First-principles data

r²SCAN gives CeFeC₂ (space group Cc) a conventional cell volume (Z = 4) of 200.8 Å³ and a volume per atom of 12.55 Å³. GGA-PBEsol predicts that Ti2FePt (space group P4/mmm) has a conventional cell volume of 55.03 Å³ and a number of atoms in the cell of 4.